Calculated properties

Task: estimate the DFT-HSE06 result for Pb2Sn2Se2STe (space group #8).
Answer: highest zone-centre vibration of the computed cell 176.1 cm⁻¹ and energy of mixing from Pb2Sn2S3Te and Pb2Sn2Se3Te in the Cm structure 3.293 meV/atom

Task: estimate the DFT-r2SCAN result for SrCaTiPtO6 (space group #82).
Answer: highest zone-centre vibration of the computed cell 804.7 cm⁻¹

Task: estimate the SOGGA result for YSc2In3Se6 (space group #12).
Answer: highest zone-centre vibration of the computed cell 256.3 cm⁻¹ and energy of mixing from ScInSe2 and YInSe2 in the R-3m structure 4.484 meV/atom

Task: estimate the DFT-r2SCAN result for Li2ZnSc2Se4S (space group #8).
Answer: highest zone-centre vibration of the computed cell 386.4 cm⁻¹

Q: What does DFT-HSE06 give for CsKAuP (space group #11)?
A: The highest zone-centre vibration of the computed cell is 303.1 cm⁻¹.

Task: estimate the PET-OMAD-S+D3(BJ) (machine-learned potential) result for Au2ZnGeSe4 (space group #82).
Answer: highest zone-centre vibration of the computed cell 255.7 cm⁻¹

Q: What does DFT-r2SCAN give for K4Ba4As3P (space group #215)?
A: The highest zone-centre vibration of the computed cell is 175.1 cm⁻¹ and the energy of mixing from KBaP and KBaAs in the F-43m structure is 1.020 meV/atom.

Q: What does DFT-r2SCAN give for Fe8SbAs2P (space group #44) (remark: doubtful)?
A: The highest zone-centre vibration of the computed cell is 317.0 cm⁻¹ and the energy of mixing from Fe4SbAs and Fe4AsP in the Imma structure is 28.99 meV/atom.

Q: What does DFT-HSE06 give for Cs2Li2Cd2TeSe3 (space group #5)?
A: The highest zone-centre vibration of the computed cell is 324.4 cm⁻¹ and the energy of mixing from CsLiCdTe2 and CsLiCdSe2 in the I-4m2 structure is 6.988 meV/atom.

Q: What does DFT-HSE06 give for Li8Po3Te (space group #221)?
A: The highest zone-centre vibration of the computed cell is 384.6 cm⁻¹ and the energy of mixing from Li2Po and Li2Te in the Fm-3m structure is 1.499 meV/atom.

Task: estimate the rVV10 result for PbB2S2OF2 (space group #8).
Answer: highest zone-centre vibration of the computed cell 1006 cm⁻¹

Task: estimate the DFT-r2SCAN result for InP (indium monophosphide) (space group #136).
Answer: highest zone-centre vibration of the computed cell 347.9 cm⁻¹

Q: What does GFN1-xTB (tight binding) give for In2AsP (space group #123)?
A: The highest zone-centre vibration of the computed cell is 276.2 cm⁻¹ and the energy of mixing from InP and InAs in the Fm-3m structure is -55.78 meV/atom.

Q: What does r2SCAN+D3(BJ)-ATM give for NaNbO3 (sodium metaniobate) (space group #160)?
A: The highest zone-centre vibration of the computed cell is 956.5 cm⁻¹.

Task: estimate the DFT-HSE06 result for InAl3P2Sb2 (space group #38).
Answer: highest zone-centre vibration of the computed cell 379.2 cm⁻¹

Q: What does MACE-MPA-0 (machine-learned potential) give for Rb2MnI4 (space group #139) ((001)-plane biaxial strain: -1.5%)?
A: The highest zone-centre vibration of the computed cell is 156.7 cm⁻¹, the energy relative to the unstrained cell is 2.021 meV/atom and the mean in-plane stress, positive in tension is -0.484 GPa.